First-principles data

barium monosulfide (space group P6_3/mmc) / r2SCAN / hole mass in the heaviest direction: 1.73 mₑ / holes' distance to the next band at their edge: 0.26 eV / electrons' least distance to the next band, among the states near their edge: 0.15 eV / holes' least distance to the next band, among the states near their edge: 0.12 eV
InSnSeBr (space group Pmn21) / r2SCAN / hole mass in the heaviest direction: 4.96 mₑ / holes' distance to the next band at their edge: 0.16 eV / electrons' least distance to the next band, among the states near their edge: 0.73 eV / holes' least distance to the next band, among the states near their edge: 0.00 eV